* ZnAlInO4 (Imma): SevenNet-0 (machine-learned potential) unit cell volume 323.0 Å³, number of formula units Z 4
* Sc2CN (P4/mmm, No. 123): r²SCAN cell volume 48.27 Å³, number of atoms in the cell 4